Simulation summary

Within DFT-r2SCAN, CsRbPaO4 (I4mm) is found to have an electronic density of states at the Fermi level N(E_F) of 0.23 per eV per atom.
CuFeSi₂Y (I-4m2) was studied in DFT-r2SCAN, where its electronic density of states at the Fermi level N(E_F) equals 0.41 per eV per atom.
AuHf₃In₂ (P4/mmm) was studied in DFT-r2SCAN, where its electronic density of states at the Fermi level N(E_F) equals 0.55 per eV per atom.
Ge₆Lu₄Zn₅ (Cmc2₁) was studied in DFT-r2SCAN, where its electronic density of states at the Fermi level N(E_F) equals 0.070 per eV per atom.
Within DFT-r2SCAN, Ga₂Si₂Sr (I4/mmm) is found to have an electronic density of states at the Fermi level N(E_F) of 0.30 per eV per atom.
Sc₈Te (I4/mmm) was studied in DFT-r2SCAN, where its electronic density of states at the Fermi level N(E_F) equals 0.90 per eV per atom.
Sn₅Sr (Immm) was studied in DFT-r2SCAN, where its electronic density of states at the Fermi level N(E_F) equals 0.40 per eV per atom.
S₃Se₂TeY₆ (C2/m) was studied in DFT-r2SCAN, where its electronic density of states at the Fermi level N(E_F) equals 0.32 per eV per atom.
NiPdScSi₃ (I4/mmm) was studied in DFT-r2SCAN, where its electronic density of states at the Fermi level N(E_F) equals 0.41 per eV per atom.
Cu₁₀LaMg (Pmmm) was studied in DFT-r2SCAN, where its electronic density of states at the Fermi level N(E_F) equals 0.39 per eV per atom.
AgBaMg (P-62m) was studied in DFT-r2SCAN, where its electronic density of states at the Fermi level N(E_F) equals 0.80 per eV per atom.
Within DFT-r2SCAN, YCoGe2 (Cmcm) is found to have an electronic density of states at the Fermi level N(E_F) of 0.43 per eV per atom.
Within DFT-r2SCAN, Au₂Se₂Y₇ (Imm2) is found to have an electronic density of states at the Fermi level N(E_F) of 0.56 per eV per atom.
Within DFT-r2SCAN, As₄Li₅Si₂ (C2/m) is found to have an electronic density of states at the Fermi level N(E_F) of 0.066 per eV per atom.
Within DFT-r2SCAN, AlAu₄MgZn₂ (R-3m) is found to have an electronic density of states at the Fermi level N(E_F) of 0.24 per eV per atom.
MnPt₉Sn₂ (P4/mmm) was studied in DFT-r2SCAN, where its electronic density of states at the Fermi level N(E_F) equals 0.61 per eV per atom.